B3LYP gives trigonal GaB3As3Bi [P3m1, #156] a cell volume V (8 atoms) of 145.2 Å³.
r²SCAN predicts that LaAu4Pd [F-43m] has a unit cell volume (Z = 4) of 479.6 Å³.
rev-vdW-DF2 gives orthorhombic BaTlSb [Cmc21, #36] a unit-cell volume of 477.2 Å³ and a number of formula units Z of 4.
r²SCAN gives monoclinic Co4AsP3 [Pm, #6] a unit cell volume (8 atoms) of 94.32 Å³.
GAM predicts that CaAg2In [P4/mmm] has a volume of the conventional unit cell of 98.07 Å³, a number of formula units Z of 1 and a volume per atom of 24.52 Å³.
PET-OMat-S (machine-learned potential) gives cubic Ba2AgSb [Fm-3m, #225] a conventional cell volume (16 atoms) of 590.7 Å³ and a volume per atom of 36.92 Å³.
rev-vdW-DF2 predicts that RbKO [R-3m] has a volume of the unit cell (hexagonal axes) of 471.6 Å³ and a number of formula units Z of 6.
MACE-MPA-0 (machine-learned potential) gives orthorhombic ZnTa2O6 [Imm2, #44] a unit cell volume of 224.4 Å³ and a number of formula units Z of 2.
PET-OMat-S (machine-learned potential) predicts that monoclinic SnGeSb2Te5 [Cm, #8] has a cell volume (Z = 2) of 605.7 Å³.
SevenNet-0 (machine-learned potential) gives GeTiO4 [Pmmm] a cell volume (12 atoms) of 123.0 Å³ and a volume per atom of 10.25 Å³.
GGA-PBEsol gives rhombohedral Ga7Te10 [R32, #155] a cell volume (hexagonal axes) of 3129 Å³ and a number of atoms in the cell of 102.
GGA-PBEsol gives In2AlNAs2 [Cm] a unit cell volume (Z = 2) of 255.5 Å³.
GGA-PBEsol gives tetragonal TiNbO4 [I41/a, #88] a cell volume V of 242.4 Å³ and a number of formula units Z of 4.
LAK predicts that orthorhombic TaW2 [Fmmm, #69] has a volume of the unit cell of 203.2 Å³ and a number of atoms in the cell of 12.
r²SCAN predicts that tetragonal Hf5Ge2Si3O20 [I41/amd, #141] has a cell volume of 1334 Å³ and a number of atoms in the cell of 120.
HSE06+D3 predicts that orthorhombic LiSbS2 [Pnma, #62] (remark: doubtful: two programs disagree under rev-vdW-DF2) has a volume of the unit cell (16 atoms) of 344.3 Å³.